When Mg2AlNbO6 (Fm-3m) is calculated with SOGGA, the volume of the conventional unit cell (40 atoms) is 430.1 Å³.

When Sc2Ni2Zn (Immm) is calculated with SOGGA, the volume of the conventional unit cell is 152.7 Å³, the number of formula units Z is 2 and the volume per atom is 15.27 Å³.

We ran r2SCAN on chalcopyrite CuAlS2 (I-42d) and found that its volume of the conventional unit cell is 293.2 Å³ and its number of atoms in the cell is 16.

We ran r2SCAN on AgCu3O2 (Cmce) and found that its volume of the conventional unit cell is 341.0 Å³ and its number of formula units Z is 4.